crystal & space group & theory & mass per unit volume [g/cm^3] & energy relative to competing phases [meV/atom] & cohesive energy per atom [eV per atom] \\
\hline
tetragonal Ag2BeSnS4 (silver beryllium tin sulfide) & I-42m, #121 & DFT-r2SCAN & 4.63 & 36 & 3.57 \\